We ran PBE0 on a neutral nitrogen vacancy (VN) (site 6 of 8) in GeSi₂N₄ (Pm) (calculated in a cell of 28 atoms) (remark: doubtful: the run may have ended in a false, metastable or unconverged electronic or spin state) and found that its calculated widest gap near the Fermi level is 1.531 eV, its calculated gap between filled and empty levels is 0.000 eV, its net spin moment of the cell is 0.250 μB and its largest spin moment on one atom is 0.060 μB.